DFT results

r2SCAN+U run on MgNiSiO4 in Imma, no. 74 finished: conventional cell volume = 534.8 Å³, number of formula units Z = 8
r2SCAN meta-GGA run on HfPd2Zn3 in P6/mmm, no. 191 finished: conventional cell volume = 94.14 Å³, number of atoms in the cell = 6